Simulation summary

compound & symmetry & functional & result \\
\hline
Zr$_2$Pd$_9$Ag & P4/mmm, #123 & r²SCAN & imaginary part of the interband dielectric function at 3 eV 17; imaginary part of the interband dielectric function at 5 eV 7.5 \\
InMo6S8 & R-3 & r²SCAN & elastic constant C$_{11}$ 97.7 GPa; elastic constant C$_{12}$ 49.4 GPa; elastic constant C$_{13}$ 53.9 GPa; elastic constant C$_{33}$ 142 GPa; elastic constant C$_{44}$ 30.3 GPa; elastic constant C$_{14}$ 19.1 GPa \\